Calculated properties

Crystal	Space group	Theory	Result
NbPt2Cu	Pmmm	PET-OMat-S (machine-learned potential)	unit cell volume 60.82 Å³; number of formula units Z 1
orthorhombic Cs2ZnCl3F2	Amm2, No. 38	r2SCAN	unit-cell volume (Z = 2) 436.3 Å³